Calculated properties

Within r2SCAN, the (311) surface plane of Ag2HgO4Si (space group Fmm2, No. 42) (remark: perhaps lowered by a distortion) is found to have a surface energy per unit area of 0.68 J m⁻². Within r²SCAN+U, the (111) surface plane of O4SiV2 (space group Fd-3m, No. 227) is found to have a surface energy per unit area of 2.08 J m⁻². The (101) surface plane of Ag2Ca5Ga (space group I4/mcm, No. 140) (terminated by half a layer of Ca over Ca and Ag) was studied in r2SCAN, where its surface energy per unit area equals 0.69 J m⁻². Within r2SCAN, the (113) surface plane of Ge3SrZn4 (space group P4/mmm, No. 123) is found to have a surface energy per unit area of 0.72 J m⁻². Within r2SCAN, the (211) surface plane of CRu3Ta (space group Pm-3m, No. 221) is found to have a surface energy per unit area of 2.15 J m⁻². The (310) surface plane of GaIn4Ru20Sc15 (space group I4/m, No. 87) was studied in r2SCAN, where its surface energy per unit area equals 1.94 J m⁻². The (110) surface plane of AgIO6Pb2 (space group Pa-3, No. 205) was studied in r²SCAN+U, where its surface energy per unit area equals 0.51 J m⁻². Within r²SCAN+rVV10, the (041) surface plane of Mo5Nb (space group Cmmm, No. 65) is found to have a surface energy per unit area of 3.61 J m⁻². The (11-20) surface of InGaPSb (space group P3m1) (4.2 Å film) was studied in PBEsol+D3(BJ) (remark: doubtful: it includes the strain energy of another functional's geometry), where its surface energy per unit area equals 0.53 J m⁻². Within r2SCAN, the (12-35) surface plane of TcW4 (space group R-3m, No. 166) is found to have a surface energy per unit area of 3.45 J m⁻². Within r2SCAN, the (101) surface plane of Ba2O6PbW (space group C2/m, No. 12) (remark: perhaps lowered by a distortion) is found to have a surface energy per unit area of 0.49 J m⁻². The (100) surface plane of CoFeSn2 (space group P2/m, No. 10) (terminated by half a layer of Fe over Co) was studied in r2SCAN, where its surface energy per unit area equals 1.20 J m⁻². Within PBEsol, the (001) surface of Ti3SiC (space group Pnma) (17.6 Å film) is found to have a surface energy per unit area of 2.57 J m⁻². Within r²SCAN+U+rVV10, the (001) surface of CdMnGeO4 (space group P4122) (another cut) (remark: may be polar) is found to have a surface energy per unit area of 1.31 J m⁻². Within r2SCAN, the (100) surface plane of Fe2La2O3S2 (space group I4/mmm, No. 139) (5.9 Å film) is found to have a surface energy per unit area of 1.11 J m⁻². The (001) surface of Mn5Fe (space group Cmmm) was studied in r2SCAN, where its surface energy per unit area equals 2.10 J m⁻². The (11-20) surface of HgZn4STe4 (space group R3m) (4.3 Å film) was studied in r2SCAN, where its surface energy per unit area equals 0.17 J m⁻². The (11-20) surface of ZnPbF6 (space group R-3) (13.1 Å film) was studied in PET-MAD-S 1.6 (machine-learned potential), where its surface energy per unit area equals 0.65 J m⁻². The (10-2) surface of Ni5Si4 (space group P21/m) (no spin) was studied in r2SCAN, where its surface energy per unit area equals 2.07 J m⁻². Within r2SCAN, the (011) surface plane of Al2O4Sn (space group Ama2, No. 40) (remark: may be polar) is found to have a surface energy per unit area of 1.24 J m⁻². Within r2SCAN, the (312) surface plane of alpha-rubidium azide is found to have a surface energy per unit area of 0.24 J m⁻². Within r2SCAN, the (015) surface plane of TiW3 (space group Immm, No. 71) is found to have a surface energy per unit area of 3.42 J m⁻². Within r²SCAN+rVV10, the (101) surface plane of AuLaSb2 (space group P4/nmm, No. 129) (terminated by Sb over AuSb) is found to have a surface energy per unit area of 0.89 J m⁻². The (100) surface plane of AlBi8Lu7O32 (space group C2, No. 5) was studied in r2SCAN (remark: may be polar), where its surface energy per unit area equals 1.25 J m⁻². The (0001) surface of Al (space group P63/mmc) was studied in r2SCAN, where its surface energy per unit area equals 0.60 J m⁻². Measurements on Al (fcc, Fm-3m) find a mean surface energy of 1.169 J/m² (polycrystal, ultrasonic measurement). Within PBEsol, the (11-20) surface of Zr2O (space group P-3m1) (8.2 Å film) is found to have a surface energy per unit area of 1.96 J m⁻². The (210) surface plane of K2InCl5·H2O (space group Pnma, No. 62) (terminated by H over KClO) was studied in r2SCAN, where its surface energy per unit area equals 0.12 J m⁻². The (100) surface plane of CoSi2Ti2 (space group P4/mbm, No. 127) (8.8 Å film) was studied in PET-OMat-S (machine-learned potential), where its surface energy per unit area equals 2.25 J m⁻². Within r2SCAN, the (100) surface plane of AgLa5S8 (space group I-4, No. 82) is found to have a surface energy per unit area of 0.81 J m⁻². Within r²SCAN+rVV10, the (111) surface plane of sodium hexafluoroscandate (Na3ScF6) (space group Ia-3, No. 206) is found to have a surface energy per unit area of 0.54 J m⁻². Within r²SCAN+rVV10, the (100) surface plane of B2BaC5 (space group Amm2, No. 38) is found to have a surface energy per unit area of 0.83 J m⁻². Within r2SCAN, the (100) surface plane of melilite-type Ba2Ge2MgO7 (terminated by O over Ba) is found to have a surface energy per unit area of 1.15 J m⁻².